When CaMgGa2 (space group Pnma) is calculated with r2SCAN, the wavelength of the dip in R(λ) is 520 nm and the reflectivity at the dip wavelength is 49 %.
When CuAs2O6 (space group C2/m) is calculated with r2SCAN, the highest phonon frequency ω_max is 779 cm⁻¹, the ⟨ω_ph⟩ is 437 cm⁻¹, the Debye temperature from the mean phonon frequency is 839 K, the widest phononic band gap is 0 cm⁻¹, the energy of zero-point lattice vibrations is 81.4 meV per atom and the constant-volume specific heat (Cv, 298 K) is 0.497 J g⁻¹ K⁻¹.
We ran r2SCAN on CaCrNb2N4 (space group Cmcm) and found that its avg. Bader vol. (Ca) is 11.2 Å3, its avg. Bader vol. (Cr) is 8.3 Å3, its avg. Bader vol. (Nb) is 11.2 Å3 and its avg. Bader vol. (N) is 12.4 Å3.
We ran r²SCAN+rVV10 on Cu3AuIn4Te8 (space group P1) and found that its net magnetic moment μ is 0.00 μB per atom.
When TiCoPdSn (space group I-4m2) is calculated with r2SCAN, the net magnetic moment μ is 0.31 μB per atom.
When olivine-type Mn2GeTe4 is calculated with r²SCAN+rVV10, the J_s is 0.001 T and the spin polarization ratio at the Fermi level is -30 %.
We ran HSE06 on PO2Cl (space group Pna21) and found that its theoretical minimum direct band gap is 7.12 eV, its density is 1.85 g/cm³ and its E_hull (compound itself excluded from the hull) is 22 meV per atom.
We ran HSE06+D3 on a sheet of Hf3TiS6Se2 (space group Cm) (1 layer) and found that its surface ionization energy is 6.46 eV.
When MgNiGe (space group Pnma) is calculated with r2SCAN, the absolute value of the nuclear quadrupole coupling constant of nickel is 11.8 MHz, the highest-frequency Ni NQR line is 6.34 MHz, the principal component of the electric field gradient at the germanium site is 6.78 ×10²¹ V/m², the Ge-site field-gradient asymmetry parameter is 0.28, the absolute value of the nuclear quadrupole coupling constant of germanium is 32.1 MHz and the highest-frequency Ge NQR line is 5.32 MHz.
We ran HSE06 on KNa3WO5 (space group C2/m) and found that its high-frequency relative permittivity is 2.66, its refraction index is 1.63, its birefringence Δn is 0.101, its electronic zero-frequency reflectivity R(0) is 0.058 and its electronic part of the polarisability (α_el) is 12.4 Å³ per formula unit.
When PbS (space group P63mc) is calculated with r²SCAN+rVV10, the 1D u_rms(Pb) at 0 K is 0.040 Å and the 1D u_rms(S) at 0 K is 0.061 Å.
When (XeF2)(N2O4) (space group P-1) is calculated with r²SCAN+rVV10, the avg. Bader vol. (Xe) is 31.4 Å3, the avg. Bader vol. (N) is 6.3 Å3, the avg. Bader vol. (O) is 15.0 Å3 and the avg. Bader vol. (F) is 16.1 Å3.
When C17H18O3 (space group P-1) is calculated with r²SCAN+rVV10, the volume is 8.9 Å³ per atom.
When BaSrCuO4 (space group I4mm) is calculated with r2SCAN, the bulk modulus B is 107 GPa.
We ran r²SCAN+rVV10 on C9H7I2Mo (space group P-1) and found that its stiffness matrix element C11 is 18.6 GPa, its stiffness matrix element C12 is 6.5 GPa, its stiffness matrix element C13 is 9.4 GPa, its stiffness matrix element C22 is 20.2 GPa, its stiffness matrix element C23 is 7.5 GPa and its stiffness matrix element C33 is 19.8 GPa.
When Nb2TiSiC4 (space group P3m1) (+1.6% uniaxial strain along [11-20]) is calculated with PBEsol, the lowest zone-centre optic mode frequency (negative when imaginary) is 91.80 cm⁻¹.
When KLi2FeO3 (space group Cmcm) is calculated with r²SCAN+U, the net magnetization per magnetic atom after relaxation of the spin directions is 0.00 μ_B.
We ran DD-r²SCANH on KAlO2 (space group Pbca) (-1.6% biaxial strain in the (001) plane) and found that its theoretical E_gap is 8.34 eV.
When La2Cr4Si3GeC2 (space group I4mm) is calculated with r2SCAN, the enthalpy of formation is -0.43 eV per atom.
When Bi on Si's site next to a vacancy of Si in diamond cubic Si (space group Fd-3m) is calculated with HSE06 (remark: the host may rearrange around v_Si(-2)), the pair binding energy (positive = bound) for Fermi level at the conduction band minimum is 2.10 eV.
We ran r²SCAN+rVV10 on BaAg2SiSe2S2 (space group Fmm2) and found that its theoretical minimum direct band gap is 1.61 eV.
When Mn7Pt9 (space group I4/mmm) is calculated with r²SCAN+DMFT at 600 K with a fixed double counting, paramagnetic, with an assumed rate for phonons, the DMFT-calculated specific electrical resistance at 600 K is 93 μΩ cm and the thermoelectric power calculated within DMFT at 600 K is 18 μV K⁻¹.
When CuZnGa3 (space group C2/m) is calculated with r2SCAN, the shortest Cu–Ga distance is 2.45 Å and the shortest Cu–Zn distance is 2.47 Å.
When NaTlBa2Br6 (space group R3) is calculated with HSE06, the theoretical minimum direct band gap is 4.90 eV, the theoretical band gap with SOC is 4.66 eV and the theoretical direct band gap with SOC is 4.66 eV.
We ran r²SCAN+rVV10 on Ge0.23Si0.05Te0.62Se0.1 glass (remark: a learned potential made the glass; this method failed its lab check; its conductivities tend to be low) and found that its Allen–Feldman κ at 100 K is 0.114 W/(m·K), its Allen–Feldman κ at 150 K is 0.118 W/(m·K), its Allen–Feldman κ at 200 K is 0.120 W/(m·K), its Allen–Feldman κ at 250 K is 0.120 W/(m·K), its Allen–Feldman κ at 400 K is 0.121 W/(m·K) and its Allen–Feldman κ at 500 K is 0.121 W/(m·K).
When AgBi5Te8 (space group F-43m) is calculated with r²SCAN+rVV10, the 1D u_rms(Ag) at 0 K is 0.054 Å, the 1D u_rms(Bi) at 0 K is 0.043 Å and the 1D u_rms(Te) at 0 K is 0.046 Å.
When C15H12FN3O2 (space group P-1) is calculated with r²SCAN+rVV10, the principal component of the electric field gradient at the fluorine site is 27.3 ×10²¹ V/m² and the F-site field-gradient asymmetry parameter is 0.19.
We ran r²SCAN+rVV10 with HSE06 band edges on a magnesium-on-zinc antisite (Mg_Zn) in Mg2HgZnSe4 (space group I-42m) (in the growth that favours it most) and found that its defect formation enthalpy with the Fermi energy at midgap is 0.01 eV.
When CuPtF6 (space group P-1) is calculated with r2SCAN, the constant-volume specific heat (Cv, 298 K) is 0.438 J g⁻¹ K⁻¹.
We ran r²SCAN shifted to the HSE06 gap on Ra4ScWReO12 (space group R3m) and found that its refractive index extrapolated to infinite wavelength is 2.19, its high-frequency relative permittivity is 4.81, its index of refraction n for 589 nm light is 2.28, its Δn(λ → ∞) is 0.055, its birefringence at 589 nm is 0.056 and its Abbe value is 18.
When HfSnS4 (space group P2/m) (at 300 K) is calculated with r²SCAN+rVV10, the phonon frequency at 50% of cumulative κ_lat (grain size 100 nm) is 59 cm⁻¹ and the phonon frequency at 90% of cumulative κ_lat (grain size 100 nm) is 131 cm⁻¹.
When Li2MnTiSe4 (space group P2/m) is calculated with HSE06, the theoretical E_g (one spin channel) is 0.87 eV.